Calculated properties

r²SCAN+rVV10 run on CdK₄P₂ (R3̄m) finished: conventional cell volume (hexagonal axes, Z = 3) = 742.4 Å³
r²SCAN run on LiZnBO3 (Cc) finished: conventional cell volume (24 atoms) = 241.9 Å³
MACE-MPA-0+D3(BJ) (machine-learned potential) run on Sr2CuGaO3S (P4/nmm) finished: conventional cell volume (16 atoms) = 234.8 Å³, volume per atom = 14.67 Å³
SevenNet-l3i5 (machine-learned potential) run on Ni₈Ir (I4/mmm) finished: conventional cell volume (18 atoms) = 202.3 Å³
PET-OMat-S (machine-learned potential) run on Ga₂PtSrSi (Fmm2) finished: conventional cell volume = 405.9 Å³, number of formula units Z = 4
LDA run on demicheleite-(Cl) (bismuth sulfochloride) finished: conventional cell volume (Z = 4) = 289.5 Å³
r²SCAN run on SnPbBa (P3m1) finished: conventional cell volume (Z = 1) = 111.2 Å³, volume per atom = 37.08 Å³
SevenNet-0+D3(BJ) (machine-learned potential) run on monoclinic indium monoselenide (C2/m) finished: conventional cell volume (8 atoms) = 204.0 Å³, volume per atom = 25.50 Å³
r²SCAN+rVV10 run on Ru₂CsAs₂ (I4/mmm) finished: conventional cell volume (Z = 2) = 237.5 Å³
PET-OMat-S (machine-learned potential) run on Cd₂GaZr₅ (I4/mcm) finished: conventional cell volume (Z = 4) = 694.0 Å³
PBEsol+D3(BJ) run on KAsTe₂ (R3m) finished: conventional cell volume (hexagonal axes) = 364.0 Å³, number of formula units Z = 3
r²SCAN run on AgSrGe₂O₆ (C2/c) finished: conventional cell volume (Z = 4) = 611.2 Å³